Simulation summary

CuAu-ordered InGaSb2 | PBEsol | average linear CTE at room temperature 6.053 ppm/°C | average Grüneisen parameter at room temperature 0.670 | constant-pressure heat capacity at room temperature 96.40 J/(mol K) | entropy at 298.15 K 166.84 J/(mol K)
chalcopyrite CdSnAs2 | PBEsol (remark: doubtful: differences from other cells or methods may come from unequal k-meshes, smearings or other settings) | average linear CTE at room temperature 4.552 ppm/°C | average Grüneisen parameter at room temperature 0.529 | constant-pressure heat capacity at room temperature 95.52 J/(mol K) | entropy at 298.15 K 161.00 J/(mol K); vs experiment: linear thermal expansion coefficient 4.7 10⁻⁶/K (300 K), heat capacity 97.6 J/(mol K), standard entropy 173.3 J/(mol K)
rock-salt KCl [Fm-3m, #225] | PET-OMAD-S (machine-learned potential) | average linear CTE at room temperature 40.18 ppm/°C | average Grüneisen parameter at room temperature 1.633 | constant-pressure heat capacity at room temperature 51.50 J/(mol K) | entropy at 298.15 K 84.28 J/(mol K); vs experiment: linear thermal expansion coefficient 36 10⁻⁶/K (293 to 333 K), Grüneisen parameter 1.54 (298 K, from expansion), heat capacity 51.37 J/(mol K) (300 K), standard entropy 82.59 J/(mol K) (sylvite, 298 K)
rock-salt VC [Fm-3m] | PET-OMAD-S (machine-learned potential) | average linear CTE at room temperature 8.037 ppm/°C | average Grüneisen parameter at room temperature 2.026 | constant-pressure heat capacity at room temperature 35.96 J/(mol K) | entropy at 298.15 K 33.08 J/(mol K); vs experiment: linear thermal expansion coefficient 7.2 10⁻⁶/K (290 to 463 K), heat capacity 32.39 J/(mol K) (298 K), standard entropy 6.77 cal/(mol K) (298 K, nonstoichiometric compound)
zirconium titanium carbide ZrTiC2 [P4/mmm, #123] | PET-OMAD-S (machine-learned potential) | average linear CTE at room temperature 7.981 ppm/°C | average Grüneisen parameter at room temperature 1.982 | constant-pressure heat capacity at room temperature 75.24 J/(mol K) | entropy at 298.15 K 63.28 J/(mol K)
half-Heusler YPtSb | PBEsol | average linear CTE at room temperature 9.450 ppm/°C | average Grüneisen parameter at room temperature 1.825 | constant-pressure heat capacity at room temperature 73.17 J/(mol K) | entropy at 298.15 K 115.14 J/(mol K)
lutetium titanium hydride LuTiH4 [P4/mmm, #123] | PBEsol | average linear CTE at room temperature 5.689 ppm/°C | average Grüneisen parameter at room temperature 1.033 | constant-pressure heat capacity at room temperature 60.42 J/(mol K) | entropy at 298.15 K 70.56 J/(mol K)
CsCl-type RuAl, under 6 GPa pressure | PBEsol | average linear CTE at room temperature 6.924 ppm/°C | average Grüneisen parameter at room temperature 1.769 | constant-pressure heat capacity at room temperature 45.22 J/(mol K) | entropy at 298.15 K 48.82 J/(mol K)
galena (PbS) | LDA | average linear CTE at room temperature 17.61 ppm/°C | constant-pressure heat capacity at room temperature 49.88 J/(mol K) | entropy at 298.15 K 87.70 J/(mol K); vs experiment: linear thermal expansion coefficient 20.27 10⁻⁶/K (cubic, 300 K), heat capacity 49.4 J/(mol K), standard entropy 91 J/(mol K) (cubic)
beryllium telluride BeTe [F-43m, #216] | LDA | average linear CTE at room temperature 7.066 ppm/°C | average Grüneisen parameter at room temperature 0.871 | constant-pressure heat capacity at room temperature 40.86 J/(mol K) | entropy at 298.15 K 51.60 J/(mol K); vs experiment: linear thermal expansion coefficient 7.66 10⁻⁶/K (zinc blende, 300 K)
rock-salt CaS [Fm-3m, #225], under 4 GPa pressure | PET-OMAD-S (machine-learned potential) | average linear CTE at room temperature 11.76 ppm/°C | average Grüneisen parameter at room temperature 1.505 | constant-pressure heat capacity at room temperature 46.12 J/(mol K) | entropy at 298.15 K 52.84 J/(mol K); vs experiment: CaS (B1, Fm-3m) at ambient pressure: standard entropy 56.5 J/(mol K) (298 K); CaS (Fm-3m) at ambient pressure: heat capacity 11.32 cal/(mol K) (295 K); CaS (rock salt, Fm-3m) at ambient pressure: linear thermal expansion coefficient 17 10⁻⁶/K (298 K)
Co2RhAl3 intermetallic [P-3m1, #164] | PET-OMAD-S (machine-learned potential) | average linear CTE at room temperature 9.622 ppm/°C | average Grüneisen parameter at room temperature 1.750 | constant-pressure heat capacity at room temperature 132.84 J/(mol K) | entropy at 298.15 K 137.94 J/(mol K)